First-principles data

When orthorhombic Zr3RhPt2In2Al (Amm2) is calculated with DFT-r2SCAN, the DOS at the Fermi level is 0.38 per eV per atom.